compound & space group & functional & result \\
\hline
Ba$_8$Cr$_3$N$_8$ & C2/m, #12 & r²SCAN & largest spin moment within a sphere 1.46 μB \\
Cr$_2$Rh$_8$Pt & C2/m, #12 & r²SCAN & largest spin moment within a sphere 2.58 μB \\
Mn(SeO$_4$)$_2$ & C2/m, #12 & r2SCAN+rVV10 & largest spin moment within a sphere 2.57 μB \\
PdCrF$_6$ & R$\bar{3}$, #148 & r2SCAN+U & largest spin moment within a sphere 2.28 μB \\
Fe3RhIr2 & Cmmm & r²SCAN & largest spin moment within a sphere 3.39 μB \\
Cs$_2$CoPdO$_4$ & C2/m, #12 & r2SCAN+U+rVV10 & largest spin moment within a sphere 1.97 μB \\
YMnCo3B & P6/mmm & r²SCAN & largest spin moment within a sphere 3.42 μB; best other order less best altermagnet -73 meV per magnetic atom \\
sodium actinium uranium telluride (Na3Ac2UTe6) & C2/m, monoclinic & r2SCAN+rVV10 & largest spin moment within a sphere 2.81 μB \\
Sc$_2$FeRh$_5$ & Pbam, #55 & r²SCAN & largest spin moment within a sphere 3.32 μB; best other order less best altermagnet -11 meV per magnetic atom \\
KNp$_3$O$_9$ & P1, #1 & r2SCAN+U & largest spin moment within a sphere 1.78 μB \\
α1-chromium(II) pyrophosphate & - & r2SCAN+U & largest spin moment within a sphere 3.15 μB; best other order less best altermagnet -0.5 meV per magnetic atom \\
Ag$_2$OsCl$_4$F$_2$ & C2/m, #12 & r2SCAN+rVV10 & largest spin moment within a sphere 0.92 μB \\